Within DFT (PBEsol), monoclinic Mn2Au4Cu3 (space group C2/m) is found to have a magnetic moment of 8.13 μB per formula unit. trigonal Mg2Rh2AgCd (space group P-3m1) was studied in DFT (PBE), where its magnetic moment per formula unit equals 0.00 μB. orthorhombic Mo2CuAl5H (space group Pmm2) was studied in DFT (r2SCAN), where its net magnetic moment equals 0.00 μB per formula unit. orthorhombic LaBi3O4S2 (space group Amm2) was studied in DFT (r2SCAN), where its total magnetization per formula unit equals 0.00 μ_B. Within DFT (r2SCAN), tetragonal Ba4Ti4O11 (space group P4/mmm) is found to have a total spin moment per formula unit of 0.00 μB. Within DFT (r2SCAN), hexagonal americium tribromide (space group P6_3/m) (remark: another spin order may be lower) is found to have a total spin moment of 6.0 μB/formula unit. Within r2SCAN+rVV10, monoclinic RbBiCl2F2 (space group P2_1/m) is found to have a magnetic moment per formula unit of 0.00 μB. hexagonal MoSbF (space group P-6m2) was studied in MS2, where its total magnetization per formula unit equals 0.25 μ_B. Within DFT (r2SCAN), cubic Rh2NbGa (space group Fm-3m) is found to have a total spin moment per formula unit of 1.10 μB. monoclinic Hf3SiS8 (space group C2/m) was studied in r2SCAN+rVV10, where its magnetic moment equals 0.00 μB/formula unit. monoclinic GeV2MoO10 (space group P2_1) was studied in r2SCAN+U (remark: the magnetic order is undecided), where its total spin moment per formula unit equals 0.00 μB. cubic Cu6FeO8 (space group Fm-3m) was studied in r2SCAN+U, where its total magnetic moment equals 3.99 μB/formula unit.